orthorhombic AgCNS [Pnnm] (-2% biaxial strain in the (001) plane) was studied in PBEsol, where its lowest optical phonon frequency at Γ (imaginary shown as negative) equals 17.17 1/cm, its one-third of the trace of the high-frequency dielectric tensor equals 4.184 and its orientationally averaged refractive index in the long-wavelength limit equals 2.046.
Within HSE06, tetragonal Pb$_2$SnCl$_6$ [No. 136] is found to have a calculated direct gap E$_g$^dir of 3.27 eV, a calculated band gap with SOC of 2.70 eV and a calculated min. direct gap (incl. SOC) of 2.70 eV.
tetragonal Nb$_4$Mn$_5$Al [No. 123] was studied in r2SCAN, where its CIELAB lightness L* equals 81, its colour parameter a* equals 0.00, its CIE 1976 b* coordinate equals 0.00 and its C* equals 1.
Within r2SCAN with HSE06 band edges, the point defect S$_{i}$ in tetragonal InPS$_4$ [No. 82] (in the growth that favours it most) is found to have a ΔE$_f$(q = +2) with the Fermi energy at the VBM of -0.46 eV, a ΔE$_f$(q = +1) with the Fermi energy at the VBM of 0.23 eV, a ΔE$_f$(q = 0) with the Fermi energy at the VBM of 1.01 eV, a ΔE$_f$(q = -1) with the Fermi energy at the VBM of 4.19 eV and a ΔE$_f$(q = -2) with the Fermi energy at the VBM of 6.79 eV.